Calculated properties

Hf3Ru4Zn (space group P4/mmm)
functional: r²SCAN
elastic shear modulus: 101 GPa
elastic modulus: 261 GPa
Poisson ratio (ν): 0.29
mass density: 13.1 g/cm³
bulk modulus: 207 GPa
universal elastic anisotropy index: 0.21

Ta2SiTe4 (space group P21/c)
functional: r²SCAN+rVV10
E_f: -0.5 eV/atom

a-Y2O3, point defect Cl_O, mean of the individual site values, E_F at the valence band top, Δμ = 0 relative to the Cl2 and O2 molecules
functional: r²SCAN
remark: the same calculation in HSE06 failed its lab check; a learned potential made the glass
formation energy of the +1 charge state: -0.14 eV
formation energy of the 0 charge state: 3.63 eV
formation energy of the -1 charge state: 7.47 eV

HfTiCoRh (space group F-43m)
functional: r²SCAN
mean atoms-in-molecules (AIM) charge on Hf: 1.52 e
mean atoms-in-molecules (AIM) charge on Ti: 1.38 e
mean atoms-in-molecules (AIM) charge on Co: -0.95 e
mean atoms-in-molecules (AIM) charge on Rh: -1.95 e

Cs3MgMn2Cl9 (space group R3m)
functional: HSE06
theoretical bandgap: 5.4 eV

Ir(001) deposited on SnO2(100) (rutile structure)
functional: r²SCAN+rVV10 with HSE06 band edges
electron Schottky barrier: 0.227 eV

Hf3Ge3N8 (space group R-3m), under biaxial strain of +1.5% in the (11-20) plane
functional: PBEsol
lowest zone-center optical phonon frequency (negative if imaginary): 77.07 cm⁻¹
ε_∞ (isotropic average): 8.872
mean long-wavelength refractive index: 2.979

Ca2PdGe (space group Amm2)
functional: r²SCAN
bulk modulus K: 46 GPa

diopside (CaMgSi2O6) (space group C2/c), conduction electrons
functional: r²SCAN with spin–orbit coupling
Seebeck coefficient at 300 K and a carrier concentration of 1e+18 cm⁻³: -393 uV/K
Seebeck coefficient at 300 K and a carrier concentration of 1e+19 cm⁻³: -203 uV/K
Seebeck coefficient at 300 K and a carrier concentration of 1e+20 cm⁻³: -63 uV/K

Pb2FeTaO6 (space group P4/mmm), under biaxial strain of -1.2% in the (110) plane
functional: PBEsol
remark: not the ground state
magnetic moment: 0.3 μB/atom

Ca4Zn3 (space group R-3m)
functional: r²SCAN
g(E_F): 0.52 per eV per atom

CaGa2I6 (space group R-3)
functional: r²SCAN+rVV10
magnetic moment: 0.0 μB/atom

BaLa2Se4 (space group I-42d), holes
functional: r²SCAN with spin–orbit coupling
Seebeck coefficient at 600 K and a carrier concentration of 1e+18 cm⁻³: 688 uV/K
Seebeck coefficient at 600 K and a carrier concentration of 1e+19 cm⁻³: 490 uV/K
Seebeck coefficient at 600 K and a carrier concentration of 1e+20 cm⁻³: 301 uV/K
Seebeck coefficient at 600 K and a carrier concentration of 1e+21 cm⁻³: 131 uV/K

Na3Nd2TbSe6 (space group C2/m)
functional: r²SCAN+rVV10
effective hole mass along the ab-plane normal: 0.92 m₀
hole effective mass along a: 1.1 m₀
hole effective mass along b: 1.2 m₀

GaSiTe (space group R-3m)
functional: r²SCAN with spin–orbit coupling
remark: The undoped crystal's own electrons and holes change the coefficient by 10 μV/K or more up to 10¹⁸ per cm³ at 900 K, and the second set's often at heavier doping and lower temperature too. Those values hang on the gap, and on giving electrons and holes the same relaxation time. r2SCAN usually makes a gap too narrow. HSE06 gives these bands a gap of 1.08 eV
intrinsic thermopower at 600 K with a scattering rate proportional to the density of states: 418 uV/K
intrinsic thermopower at 900 K with a scattering rate proportional to the density of states: 301 uV/K

Ta2FeGa3 (space group P63/mmc)
functional: r²SCAN
EFG tensor eigenvalue V_zz for Ga: -6.10 ×10²¹ V/m²
EFG asymmetry parameter η at the Ga site: 0.39
Ga NQCC (absolute value): 25.2 MHz
highest ν_NQR(Ga): 12.9 MHz